[r2SCAN meta-GGA] tetragonal CoNi6Al [P4/mmm, #123]: Re εr at 633 nm wavelength = -12, imaginary dielectric function ε2(633 nm) = 24
[r2SCAN meta-GGA] trigonal Ba3Hf2TiO9 [P-3m1, #164], T = 600 K: upper cut-off frequency enclosing 50% of the integrated spectral thermal conductivity κ(ω) = 77 cm-1, upper cut-off frequency enclosing 90% of the integrated spectral thermal conductivity κ(ω) = 271 cm-1
[rev-vdW-DF2] trigonal Nb3S5Se [P3m1, #156]: electronic DOS in a window of about ±0.2 eV centered on the Fermi energy = 0.942 states/eV per atom
[DFT-LDA] CrIr4Ru [Amm2] (remark: doubtful: it includes the strain energy of another functional's geometry): excess enthalpy over a mechanical mixture of Amm2 CrRu5 and Amm2 CrIr5 = -60.95 meV/atom
[r2SCAN meta-GGA] Sn0.3333O0.6667 glass, H at the O position, site average at EF = Ev, μ values from the H2 and O2 molecules (remark: the same calculation in HSE06 failed its lab check; a learned potential made the glass): defect formation energy (q = +1) = 1.09 eV
[r2SCAN+rVV10] tetragonal C20H20AgF6N4Sb [I-4, #82]: me* = 2.70 m0
[DSH] Na4AuCoO5 [Cmcm]: calculated largest gap near EF = 5.112 eV, calculated energy gap between occupied and unoccupied states = 5.112 eV, highest spin magnetic moment among all atomic sites = 3.234 μ_B
[HSE06 with independent particles, at long wavelengths] Tl3MoF6 [C2/m], wavelength: 193: static refractive index (HSE06, independent-particle approximation) = 1.80, long-wavelength birefringence in the independent-particle approximation with HSE06 bands = 0.027
[r2SCAN meta-GGA] monoclinic Y4Sn2Ge [C2/m, #12]: number of electrons in occupied 4d states per Y atom = 2.0, barycentre of the filled part of the Y 4d band referenced to the Fermi energy = -1.89 eV, number of electrons in occupied 5s states per Sn atom = 1.4, barycentre of the filled part of the Sn 5s band referenced to the Fermi energy = -7.56 eV, number of electrons in occupied 5p states per Sn atom = 3.1, barycentre of the filled part of the Sn 5p band referenced to the Fermi energy = -2.27 eV
[r2SCAN+U] FeSn(BO3)2 [P-1]: elastic stiffness C11 = 347 GPa, elastic stiffness C12 = 125 GPa, elastic stiffness C13 = 99.0 GPa, elastic stiffness C22 = 332 GPa, elastic stiffness C23 = 101 GPa, elastic stiffness C33 = 197 GPa
[HSE06 hybrid DFT] rhombohedral Ti3CrTe6 [R-3, #148] (remark: doubtful): total magnetic moment per atom = 0.21 Bohr magnetons per atom
[r2SCAN meta-GGA] rhombohedral BaLa3(BO3)4 [R32, #155]: spontaneous magnetization = 0.039 T, spin polarization of the density of states at the Fermi level = -93 %
[r2SCAN meta-GGA] rhombohedral Sc4N3 (01-12) [R-3m, #166], half a plane of Sc termination above half a plane of N, half a plane of Sc and N: surface relaxation Δz of the outer Sc atoms (relative to the slab center, outward positive) = -0.78 angstrom
[r2SCAN with HSE06 band edges] fergusonite YNbO4 [C2/c], Zr on Y's site (remark: further charges may be stable): luminescence band width at 300 K for capture of a hole by the defect with charge 0 = 0.65 eV
[B3PW91] K2NiF4-type Ca2SiO4, +2.4% axial strain in the [110] direction: calculated bandgap = 6.44 eV
[GGA-PBEsol] tetragonal B2CTe [I-42d, #122]: second-order elastic constant C44 = 173.7 GPa, Voigt-Reuss-Hill Poisson ratio ν_VRH = 0.176, longitudinal acoustic velocity (polycrystalline average) = 7.848 km s⁻¹, S-wave velocity of the polycrystalline material = 4.921 km s⁻¹, Debye temperature derived from elastic moduli = 718.9 K